First-principles data

Bi3AlMo2O12 (C2/c, #15) by DFT-r2SCAN → Mo quadrupolar coupling magnitude 3.41 MHz, highest nuclear quadrupole resonance frequency of molybdenum 1.01 MHz
Ca2ScNi3As4 (P-4m2) by DFT-r2SCAN → Sc quadrupolar coupling magnitude 3.91 MHz, highest nuclear quadrupole resonance frequency of scandium 0.838 MHz
RbGeH (P21/m, #11) by r2SCAN+rVV10 → Ge quadrupolar coupling magnitude 38.7 MHz, highest nuclear quadrupole resonance frequency of germanium 6.42 MHz, electric field gradient Vzz at H 1.02 ×10²¹ V/m², electric field gradient asymmetry η at the hydrogen nucleus 0.03, H quadrupolar coupling magnitude 0.071 MHz, highest nuclear quadrupole resonance frequency of hydrogen 0.053 MHz
Sc2Mn2Fe15 (R-3m, #166) by DFT-r2SCAN → Mn quadrupolar coupling magnitude 48.5 MHz, highest nuclear quadrupole resonance frequency of manganese 14.5 MHz